First-principles data

* Mg on BP(110): r2SCAN with HSE06 band edges (remark: this method failed a lab check: a barrier's change between two contacts on one III–V crystal; this method failed a lab check: a barrier's change between two nitrides or other such compounds on Si or Ge) barrier height Φ_Bn 1.41 eV, barrier height Φ_Bp 0.540 eV
* P21212 Pd7Se4(100) on I-42m Ag2ZnSnS4(103): r2SCAN+rVV10 with HSE06 band edges (remark: this method failed a lab check: a barrier's change between two metals on one substrate) barrier height Φ_Bn 0.49 eV, barrier height Φ_Bp 0.84 eV
* Ni2Si on Si(110), with segregated C: r2SCAN with HSE06 band edges (remark: this method failed its lab check) barrier height Φ_Bn 0.51 eV, barrier height Φ_Bp 0.61 eV
* W5Si3 on O-terminated diamond(110): r2SCAN with HSE06 band edges (remark: this method failed its lab check) barrier height Φ_Bn 3.12 eV, barrier height Φ_Bp 2.18 eV
* Pm-3n V3Sn(110) on Pm-3m KTaO3(110): r2SCAN+rVV10 with HSE06 band edges (remark: this method failed a lab check: a barrier's change between two metals on one substrate) barrier height Φ_Bn -0.159 eV, barrier height Φ_Bp 3.59 eV
* hexagonal Ti₃Al(10-10)/cubic ZnTe(110) contact: r2SCAN+rVV10 with HSE06 band edges (remark: this method failed a lab check: a barrier's change between two metals on one substrate) barrier height Φ_Bn 0.822 eV, barrier height Φ_Bp 1.21 eV
* cubic Cs(111)/hexagonal MoS₂(0001) contact: r2SCAN+rVV10 with HSE06 band edges (remark: this method failed a lab check: a barrier's change between two metals on one substrate) barrier height Φ_Bn 0.364 eV, barrier height Φ_Bp 1.08 eV
* NbGa3 on 3C-SiC(110): r2SCAN with HSE06 band edges (remark: this method failed its lab check) barrier height Φ_Bn 0.78 eV, barrier height Φ_Bp 1.45 eV
* cubic HfRu(110)/hexagonal WSe₂(0001) contact: r2SCAN+rVV10 with HSE06 band edges (remark: this method failed a lab check: a barrier's change between two metals on one substrate) barrier height Φ_Bn 0.55 eV, barrier height Φ_Bp 0.86 eV
* tetragonal NbGa₃(101)/monoclinic La₂SiO₅(10-1) contact: r2SCAN+rVV10 with HSE06 band edges (remark: this method failed a lab check: a barrier's change between two metals on one substrate) barrier height Φ_Bn 2.53 eV, barrier height Φ_Bp 3.72 eV
* CaSn₃ in contact with ZnO(10-10): r2SCAN with HSE06 band edges (remark: this method failed its lab check) barrier height Φ_Bn -0.12 eV, barrier height Φ_Bp 2.62 eV
* In(101)–YAlO₃(100) interface: r2SCAN+rVV10 with HSE06 band edges barrier height Φ_Bn 2.82 eV
* rhombohedral PdCoO₂(0001)/cubic Rb₂TeCl₆(111) contact: r2SCAN+rVV10 with HSE06 band edges (remark: this method failed a lab check: a barrier's change between two metals on one substrate) barrier height Φ_Bn 1.33 eV, barrier height Φ_Bp 1.75 eV
* cubic NiSi₂(110)/monoclinic Al₂O₃(100) contact: r2SCAN+rVV10 with HSE06 band edges (remark: this method failed a lab check: a barrier's change between two metals on one substrate) barrier height Φ_Bn 3.43 eV, barrier height Φ_Bp 3.21 eV
* trigonal HfTe₂(0001)/cubic NaCl(100) contact: r2SCAN+rVV10 with HSE06 band edges (remark: this method failed a lab check: a barrier's change between two metals on one substrate) barrier height Φ_Bn 3.87 eV, barrier height Φ_Bp 2.81 eV
* W(110)–AlF₃(10−10) interface: r2SCAN+rVV10 with HSE06 band edges barrier height Φ_Bn 3.61 eV
* Cmcm NbB(001) on P63/mmc MoSe2(0001): r2SCAN+rVV10 with HSE06 band edges (remark: this method failed a lab check: a barrier's change between two metals on one substrate) barrier height Φ_Bn 0.39 eV, barrier height Φ_Bp 1.01 eV
* Pm-3m YPd3(100) on Pnma Mg2SiO4(101): r2SCAN+rVV10 with HSE06 band edges (remark: this method failed a lab check: a barrier's change between two metals on one substrate) barrier height Φ_Bn 2.16 eV, barrier height Φ_Bp 4.62 eV
* rhombohedral Bi₄Se₃(0001)/tetragonal BaSe₃(101) contact: r2SCAN+rVV10 with HSE06 band edges (remark: this method failed a lab check: a barrier's change between two metals on one substrate) barrier height Φ_Bn 0.86 eV, barrier height Φ_Bp 0.99 eV
* NbH2 on GaN(0001): r2SCAN with HSE06 band edges (remark: this method failed its lab check) barrier height Φ_Bn 1.14 eV, barrier height Φ_Bp 2.01 eV
* I41md TaAs(001) on P212121 As2O5(100): r2SCAN+rVV10 with HSE06 band edges (remark: this method failed a lab check: a barrier's change between two metals on one substrate) barrier height Φ_Bn 0.09 eV, barrier height Φ_Bp 3.69 eV
* RuO₂ in contact with ZnTe(110): r2SCAN with HSE06 band edges (remark: this method failed a lab check: a barrier's change between two contacts on one III–V crystal; this method failed a lab check: a barrier's change between two nitrides or other such compounds on Si or Ge) barrier height Φ_Bn 1.49 eV, barrier height Φ_Bp 0.47 eV
* Hf3Rh5 on ZnO(000-1): r2SCAN with HSE06 band edges (remark: this method failed its lab check) barrier height Φ_Bn -0.10 eV, barrier height Φ_Bp 2.60 eV
* Cu(111) on LaAlO3(10−10) (rhombohedral perovskite structure): r2SCAN+rVV10 with HSE06 band edges barrier height Φ_Bn 1.72 eV
* P63/mmc Zr3Al3C5(0001) on P4/nmm SrHCl(001), fit 2: r2SCAN+rVV10 with HSE06 band edges (remark: this method failed a lab check: a barrier's change between two metals on one substrate) barrier height Φ_Bn 0.925 eV, barrier height Φ_Bp 4.12 eV
* Y₅Si₃ in contact with Si(111), with Sb segregated at the interface: r2SCAN with HSE06 band edges (remark: this method failed its lab check) barrier height Φ_Bn 0.31 eV, barrier height Φ_Bp 0.81 eV
* LaRh₂ in contact with SiGe(100): r2SCAN with HSE06 band edges (remark: this method failed its lab check) barrier height Φ_Bn 0.41 eV, barrier height Φ_Bp 0.62 eV
* Re(0001) on SnO2(110) (rutile structure): r2SCAN+rVV10 with HSE06 band edges barrier height Φ_Bn -0.14 eV
* CuPd(110)–MgCO₃(10−14) interface: r2SCAN+rVV10 with HSE06 band edges barrier height Φ_Bn 2.98 eV
* Fd-3m YIr2(110) on P3221 SiO2(10-10): r2SCAN+rVV10 with HSE06 band edges (remark: this method failed a lab check: a barrier's change between two metals on one substrate) barrier height Φ_Bn 3.61 eV, barrier height Φ_Bp 4.26 eV
* Sc in contact with InP(100): r2SCAN with HSE06 band edges (remark: this method failed a lab check: a barrier's change between two contacts on one III–V crystal; this method failed a lab check: a barrier's change between two nitrides or other such compounds on Si or Ge) barrier height Φ_Bn 0.0850 eV, barrier height Φ_Bp 1.25 eV
* Ti5Si3 on CdS(0001): r2SCAN with HSE06 band edges (remark: this method failed a lab check: a barrier's change between two contacts on one III–V crystal; this method failed a lab check: a barrier's change between two nitrides or other such compounds on Si or Ge) barrier height Φ_Bn -0.84 eV, barrier height Φ_Bp 3.01 eV